Computed values

* Ca3Pm2UAs6 in C2/m, no. 12: r2SCAN+rVV10 (remark: 4f levels left out) hull distance 40 meV per atom, calculated density 5.87 g/cm3, SOC-corrected formation energy -1.438 eV atom⁻¹